L-SbOF by r²SCAN+rVV10 => energy above competing phases -9 meV/atom